## monoclinic C13H10N4Se5 (space group C2)
r2SCAN+D3(BJ) results
conventional cell volume: 798.4 Å³
number of formula units Z: 2